First-principles data

Formula  Space group  System  Method  Remark  Result
NaCu(SO4)2  C2/m  -  r²SCAN  -  distance to the next valence band of its spin 0.11 eV
scandium sesquitelluride (Sc₂Te₃)  C2/m  -  GW (G₀W₀@HSE06)  -  theoretical least direct gap 1.91 eV; quasiparticle weight at valence top 0.79; quasiparticle weight at conduction bottom 0.76
CsLiPuTe3  Cmcm  -  r2SCAN+rVV10  -  energy above hull 33 meV/atom; cohesive energy 3.52 eV/atom; density 5.91 g/cm³; formation energy with spin-orbit coupling -1.256 eV/atom
gamma-BiBO  P2₁/c  -  r²SCAN  -  vibrational free energy (50 K) 113 meV/atom; vibrational free energy (100 K) 112 meV/atom; vibrational free energy (200 K) 106 meV/atom; vibrational free energy (298 K) 96 meV/atom; vibrational free energy (600 K) 38 meV/atom; vibrational free energy (1000 K) -87 meV/atom
Y2GeTaN5  Cmc21  -  HSE06+SOC  -  undoped Seebeck coefficient (600 K) -388 μV/K; undoped Seebeck coefficient (900 K) -315 μV/K
AgIn₅Te₈  P4̄2m  (1 0 3) face, outermost layer 2 Te, subsurface In  r2SCAN+rVV10  -  filled surface states above valence top 0.28 eV; tensile surface stress averaged over directions 0.2 N/m
Ca2Al2O5  Ima2  Nb substituting for Ca, 1 in 8  r²SCAN  doubtful: two programs disagree under PBEsol  largest spin moment on one atom 1.644 μB
monoclinic bismuth scandium oxide  -  -  r²SCAN  -  electron Frohlich coupling 1.97; electron polaron binding 111 meV; electron polaron mass 0.79 m_e; hole Frohlich coupling 4.19; hole polaron binding 242 meV; mean longitudinal polar phonon 55 meV
ordered Ga₀.₈₇₅Al₀.₁₂₅As  F4̄3m  hydrogen in an interstitial position (Hᵢ)  r2SCAN with HSE06 band edges  -  transition level above valence band (+1/-1) 0.79 eV; transition level below conduction band (+1/-1) 0.68 eV
Dy₅Sb₃  P6₃/mcm  -  r2SCAN+rVV10  -  states at the Fermi level per eV per atom of its element (Dy 5d) 0.96; states at the Fermi level per eV per atom of its element (Sb 5s) 0.006; states at the Fermi level per eV per atom of its element (Sb 5p) 0.083
MgV5O10  P1  -  r2SCAN+U  -  shear modulus 75.9 GPa; Young's modulus 195 GPa; Poisson ratio 0.28; density 4.17 g/cm³; hydrostatic bulk modulus 140 GPa; universal anisotropy index 0.48
LaHfNi₂Si₂  P3̄m1  -  r²SCAN  -  absorption of a small sphere in water (400 to 700 nm) 14 μm²/μm³; absorption of a small sphere in water (700 to 1350 nm) 6.8 μm²/μm³